r2SCAN meta-GGA gives the Cu 2p core level of brannerite-type CuV$_{2}$O$_{6}$ (space group C2/m) (reference: copper, in space group 225) (remark: Divalent Cu's line probably comes out about 2 eV too low, so even the shift's sign may be wrong) a core-level shift in the initial-state approximation of -0.69 eV.

r2SCAN meta-GGA predicts that the La 3d core level of La$_{2}$Au$_{2}$Al (space group C2/m) (reference: fcc lanthanum, in space group 225) has a core-level shift in the initial-state approximation of 0.14 eV.